{"compound": "calcium palladium platinum boride CaPd₂PtB", "space_group": "P4mm, No. 99", "method": "r²SCAN", "electron occupation of the 4d subshell per palladium atom": 9.3, "centre of gravity of the occupied Pd 4d states with respect to the Fermi energy [eV]": -3.18, "electron occupation of the 5d subshell per platinum atom": 9.1, "centre of gravity of the occupied Pt 5d states with respect to the Fermi energy [eV]": -3.33, "electron occupation of the 2p subshell per boron atom": 2.5, "centre of gravity of the occupied B 2p states with respect to the Fermi energy [eV]": -4.08}